- U2RhSi3 in P6/mmm, #191: r²SCAN energy above the convex hull 0.0 meV atom⁻¹, cohesive energy per atom 5.75 eV atom⁻¹, DOS at EF 0.91 per eV per atom, band value of the electronic specific heat coefficient 12.84 mJ/(mol K²), density 9.47 g/cm³, formation energy with SOC -0.698 eV atom⁻¹
- NbFeS5 in P21/m, sheet, 2 layers: PBEsol+DMFT γel 23.842 mJ/(mol K²)
- Pr4SiBr6 in Pbam, #55: r2SCAN+rVV10 energy above the convex hull 32 meV atom⁻¹, DOS at EF 0.31 per eV per atom, band value of the electronic specific heat coefficient 8.1 mJ/(mol K²), density 4.31 g/cm³
- Nb5Mn3 in P4/mmm, #123: r²SCAN cohesive energy per atom 5.17 eV atom⁻¹, DOS at EF 0.46 per eV per atom, band value of the electronic specific heat coefficient 8.64 mJ/(mol K²), density 8.57 g/cm³
- Sr2Au6Sn in Fm-3m, #225: r²SCAN energy above the convex hull 38 meV atom⁻¹, cohesive energy per atom 3.60 eV atom⁻¹, DOS at EF 0.36 per eV per atom, band value of the electronic specific heat coefficient 7.65 mJ/(mol K²), density 11.43 g/cm³, formation energy with SOC -0.548 eV atom⁻¹
- HfV2 in I41/amd, #141: PBEsol+DMFT at 600 K with a fixed double counting, paramagnetic DMFT spectral gap in the paramagnetic state 0.0 eV, mass renormalisation factor within DMFT 1.29, Sommerfeld coefficient γ per formula unit from DMFT 21.5 mJ/(mol K²), maximum DMFT instantaneous local moment √⟨m_z²⟩ 1.95 μB, largest long-lived local moment along one axis in paramagnetic DMFT 0.47 μB [experiment: HfV2 (C15 Laves (MgCu2 type), Fd-3m): band gap 0 eV (a metal, no gap); HfV2 (Laves phase, Fd-3m): Sommerfeld coefficient 65.1 mJ/(mol K²)]
- WMo3Fe8 in R3m, #160: r²SCAN energy above the convex hull 148 meV atom⁻¹, cohesive energy per atom 5.03 eV atom⁻¹, DOS at EF 0.99 per eV per atom, band value of the electronic specific heat coefficient 28.1 mJ/(mol K²), density 9.82 g/cm³, formation energy with SOC 0.149 eV atom⁻¹
- LiAg2Ge in Fm-3m, #225: PET-OMAD-S (machine-learned potential) lowest q = 0 optical phonon frequency ν_opt (minus sign if imaginary) 90.43 cm⁻¹, average linear thermal expansion coefficient at 300 K 25.68 10⁻⁶/K, Grüneisen parameter at 300 K 2.389, isobaric heat capacity Cp at T = 300 K 98.76 J/(mol K), entropy (298.15 K) 158.60 J/(mol K)